First-principles data

[r²SCAN, harmonic] UCo2Si2 (I4/mmm): ω_upper/ω_lower of the lowest phonon gap (r2SCAN, 1 if none) = 1.1, ZPVE (r²SCAN) = 44.5 meV per atom, entropy of lattice vibrations at 298 K at the r2SCAN level = 132.0 J/(mol K)
[PBEsol] Hf2S (P63/mmc): entropy (298.15 K) = 99.30 J/(mol K)
[PBEsol+DMFT] Co₄Ni (#71): electronic specific heat coefficient = 78.25 mJ/(mol K²)
[r2SCAN] Ba₂ScTcO₆ (#12): E_above_hull = 20 meV per atom, cohesive energy of the solid = 6.00 eV/atom, D(EF) = 0.17 per eV per atom, unenhanced Sommerfeld coefficient γ = 4.1 mJ/(mol K²), density ρ = 5.96 g cm⁻³
[PBEsol+DMFT] Ti₃Zn₂Ga (#123): electronic specific heat coefficient = 20.442 mJ/(mol K²)
[r²SCAN+rVV10] PtGeO₄ (#12): constant-volume heat capacity at 50 K = 12.0 J/(mol K), constant-volume heat capacity at 100 K = 31.2 J/(mol K), constant-volume heat capacity at 200 K = 73.8 J/(mol K), constant-volume heat capacity at 298 K = 103.2 J/(mol K), constant-volume heat capacity at 600 K = 135.0 J/(mol K), constant-volume heat capacity at 1000 K = 144.0 J/(mol K)
[r2SCAN] YOF (#62): vibrational entropy S_vib at T = 50 K = 2.4 J/(mol K), vibrational entropy S_vib at T = 100 K = 12.9 J/(mol K), vibrational entropy S_vib at T = 200 K = 39.6 J/(mol K), vibrational entropy S_vib at T = 298 K = 62.1 J/(mol K), vibrational entropy S_vib at T = 600 K = 109.2 J/(mol K), vibrational entropy S_vib at T = 1000 K = 146.1 J/(mol K)
[r²SCAN+U] EuCrAmZrO₆ (#216): D(EF) = 0.80 per eV per atom, unenhanced Sommerfeld coefficient γ = 18.8 mJ/(mol K²), density ρ = 8.31 g cm⁻³, ΔHf (incl. SOC) = -3.186 eV/atom, D(EF) with spin-orbit interaction = 0.99 per eV per atom
[PBEsol+DMFT] WRh3 (Pm-3m): electronic specific heat coefficient = 8.224 mJ/(mol K²)
[r2SCAN] YZrZn₄ (#47): E_above_hull = 45 meV per atom, cohesive energy of the solid = 2.99 eV/atom, D(EF) = 0.67 per eV per atom, unenhanced Sommerfeld coefficient γ = 9.48 mJ/(mol K²), density ρ = 6.67 g cm⁻³
[PBEsol+DMFT] LaCo (#194), +0.5% biaxial strain parallel to (0001): electronic specific heat coefficient = 16.866 mJ/(mol K²)
[PBEsol+DMFT] cubic perovskite BaMoO3 (Pm-3m), -2% uniaxial strain along [111]: electronic specific heat coefficient = 8.095 mJ/(mol K²)
[r²SCAN+rVV10] amorphous In51Sn29Zn12Ge8 oxide (remark: a learned potential made the glass): phonon entropy Sph (T = 300 K) = 2.56 k_B per atom, energy of zero-point motion = 64.2 meV per atom
[r2SCAN] La2Ni3AuGa4 (P-4m2): E_above_hull = 59 meV per atom, cohesive energy of the solid = 4.25 eV/atom, D(EF) = 0.72 per eV per atom, unenhanced Sommerfeld coefficient γ = 17.0 mJ/(mol K²), density ρ = 8.48 g cm⁻³, ΔHf (incl. SOC) = -0.602 eV/atom
[r²SCAN+U] sarcopside-type Ni₃(PO₄)₂: vibrational entropy S_vib at T = 50 K = 8 J/(mol K), vibrational entropy S_vib at T = 100 K = 40 J/(mol K), vibrational entropy S_vib at T = 200 K = 125 J/(mol K), vibrational entropy S_vib at T = 298 K = 202 J/(mol K), vibrational entropy S_vib at T = 600 K = 378 J/(mol K), vibrational entropy S_vib at T = 1000 K = 530 J/(mol K)
[PBEsol+DMFT] NbW₂O₆ (#136): electronic specific heat coefficient = 13.059 mJ/(mol K²)
[r2SCAN] Dy₂SnS₅ (#55): constant-volume heat capacity at 50 K = 48.8 J/(mol K), constant-volume heat capacity at 100 K = 110.4 J/(mol K), constant-volume heat capacity at 200 K = 166.4 J/(mol K), constant-volume heat capacity at 298 K = 183.2 J/(mol K), constant-volume heat capacity at 600 K = 195.2 J/(mol K), constant-volume heat capacity at 1000 K = 197.6 J/(mol K)
[r2SCAN] Ca₂ZnSn₂ (#12): E_above_hull = 34 meV per atom, cohesive energy of the solid = 3.05 eV/atom, D(EF) = 0.21 per eV per atom, unenhanced Sommerfeld coefficient γ = 2.45 mJ/(mol K²), density ρ = 4.81 g cm⁻³, ΔHf (incl. SOC) = -0.621 eV/atom
[PBEsol+DMFT] MnCrB₂ (#13), (2+2) SL: electronic specific heat coefficient = 13.092 mJ/(mol K²)
[PBEsol+DMFT] Cs2AgCuCl6 (I4/mmm): electronic specific heat coefficient = 4.94 mJ/(mol K²)
[PBEsol+DMFT] CoRh2S4 (Fd-3m): electronic specific heat coefficient = 9.254 mJ/(mol K²)
[PBEsol+DMFT] WMoN (#10): electronic specific heat coefficient = 4.548 mJ/(mol K²)
[PBEsol+DMFT] 1T-VS₂ (#164), +2.25% shear, axes [112̄0] and [0001]: electronic specific heat coefficient = 9.921 mJ/(mol K²)
[r2SCAN] L10 CoNi: constant-volume heat capacity at 50 K = 6.6 J/(mol K), constant-volume heat capacity at 100 K = 24.8 J/(mol K), constant-volume heat capacity at 200 K = 41.0 J/(mol K), constant-volume heat capacity at 298 K = 45.6 J/(mol K), constant-volume heat capacity at 600 K = 48.8 J/(mol K), constant-volume heat capacity at 1000 K = 49.4 J/(mol K)